Computed values

## lead niobium tin oxide (Pb3Nb2SnO9) [P-3m1]
PBEsol+DMFT results
Sommerfeld coefficient γ: 23.08 mJ/(mol K²)